Calculated properties

Ti₄AlC₂S (space group P6̄m2) by PBEsol+DMFT => Sommerfeld coefficient 5.776 mJ/(mol K²)
Rb₃Pa₂NpTe₆ (space group C2/m) by r²SCAN+rVV10 => energy above the hull (EAH) 19 meV/atom, cohesive energy E_c 4.24 eV atom⁻¹, total density of states (TDOS) at E_F 0.38 per eV per atom, unenhanced Sommerfeld coefficient γ 10.8 mJ/(mol K²), density ρ 6.33 g/cm³, ΔE_f with SOC -1.199 eV atom⁻¹
LaNiPtSn₂ (space group P2₁/m) by r²SCAN => energy above the hull (EAH) 3 meV/atom, cohesive energy E_c 4.95 eV atom⁻¹, total density of states (TDOS) at E_F 0.54 per eV per atom, unenhanced Sommerfeld coefficient γ 6.35 mJ/(mol K²), density ρ 9.70 g/cm³, ΔE_f with SOC -0.783 eV atom⁻¹
ScMn₂Al₁₀ (space group Cmcm) by r²SCAN => energy above the hull (EAH) 34 meV/atom, cohesive energy E_c 3.83 eV atom⁻¹, total density of states (TDOS) at E_F 0.41 per eV per atom, unenhanced Sommerfeld coefficient γ 12.6 mJ/(mol K²), density ρ 3.46 g/cm³